Computed values

Ga<sub>2</sub>S<sub>3</sub> (I4<sub>1</sub>md) / r2SCAN+rVV10 / m<sub>h</sub> (∥ ab): 0.81 m0 / hole effective mass along the c axis: 3.3 m0
MnRhCoAl (F-43m) / LDA+SOC / magnetization M: 1.0 Bohr magnetons per atom
SrF<sub>2</sub>(111)/WS<sub>2</sub>(0001) / r2SCAN+rVV10 / work of separation per unit area: 0.268 J m-2 / d<sub>min</sub> (film–substrate): 2.94 Å / interface dipole Δ: 0.193 eV
AlSb (P4<sub>2</sub>/mnm), -1.5% uniaxial strain along [110] / r2SCAN meta-GGA / lattice parameter along the a axis: 7.496 Å / c lattice constant: 4.399 Å / mass per unit volume: 3.999 g/cm^3 / avg. NN distance r<sub>NN</sub>: 2.660 Å / smallest first-neighbour distance of aluminum: 2.657 Å / largest Al–ligand distance in the first coordination shell: 2.692 Å; vs observed: unstrained AlSb (zincblende, F-43m): density 4.3 g/cm³ (300 K)